{"compound": "SrEuTl2", "space_group": "P4/mmm", "method": "DFT-r2SCAN", "unscreened free-carrier plasma energy ħω_p [eV]": 4.34, "smallest principal Drude plasma energy ħω_p [eV]": 3.89, "lowest plasmon energy [eV]": 10.18, "plasmonic quality factor −ε1/ε2 at 633 nm": 0.59, "solar absorptance of an opaque sample [%]": 34, "T_vis of a 10 nm film [%]": 32}